Q: What does r2SCAN shifted to the HSE06 gap give for Y3MnInS7 [P63, no. 173]?
A: The refractive index at long wavelengths is 2.49, the electronic permittivity is 6.21, the refractive index at 589 nm is 2.63, the birefringence at long wavelengths is 0.059, the birefringence at 589 nm is 0.086 and the Abbe number is 13.

Task: estimate the r2SCAN+U shifted to the HSE06 gap result for Co(VO)2(PO4)2 [P21/c, no. 14].
Answer: refractive index at long wavelengths 1.91, electronic permittivity 3.65, refractive index at 589 nm 1.96, birefringence at long wavelengths 0.223, birefringence at 589 nm 0.251 and Abbe number 26

Task: estimate the r2SCAN shifted to the HSE06 gap result for GeIrTe [P21, no. 4].
Answer: refractive index at long wavelengths 4.29, electronic permittivity 18.4, refractive index at 589 nm 5.00, birefringence at long wavelengths 0.096, birefringence at 589 nm 0.218 and onset of direct absorption at 1 per μm 1.33 eV

Q: What does r2SCAN shifted to the HSE06 gap give for aluminum vanadate (AlVO4) [P2/c, no. 13]?
A: The refractive index at long wavelengths is 2.49, the electronic permittivity is 6.21, the refractive index at 589 nm is 2.69, the birefringence at long wavelengths is 0.224, the birefringence at 589 nm is 0.325 and the Abbe number is 8.5.

Task: estimate the r2SCAN+rVV10 shifted to the HSE06 gap result for Ba2Ag2S3 [C2/m, no. 12].
Answer: refractive index at long wavelengths 2.46, electronic permittivity 6.06, refractive index at 589 nm 2.68, birefringence at long wavelengths 0.089, birefringence at 589 nm 0.083 and onset of direct absorption at 1 per μm 2.33 eV

Task: estimate the r2SCAN+U shifted to the HSE06 gap result for Rb2FeF4 [I4/mmm, no. 139].
Answer: refractive index at long wavelengths 1.49, electronic permittivity 2.22, refractive index at 589 nm 1.50, birefringence at long wavelengths 0.001, birefringence at 589 nm 0.001 and Abbe number 74

Task: estimate the r2SCAN shifted to the HSE06 gap result for TlCr2V3S8 [Cm, no. 8].
Answer: refractive index at long wavelengths 3.15, electronic permittivity 9.91, refractive index at 589 nm 3.59, birefringence at long wavelengths 0.253, birefringence at 589 nm 1.260 and onset of direct absorption at 1 per μm 1.80 eV

Task: estimate the r2SCAN+rVV10 shifted to the HSE06 gap result for platinum diselenide (PtSe2) [R-3m, no. 166].
Answer: refractive index at long wavelengths 4.16, electronic permittivity 17.3, refractive index at 589 nm 4.37, birefringence at long wavelengths 0.479, birefringence at 589 nm 1.588 and onset of direct absorption at 1 per μm 1.10 eV